According to r2SCAN, Au2PdIn (I4/mmm) has a unit-cell volume of 140.2 Å³ and a number of atoms in the cell of 8.
According to r2SCAN, CdZnSb2 (P2_12_12_1, No. 19) has a unit-cell volume of 430.9 Å³ and a number of formula units Z of 4.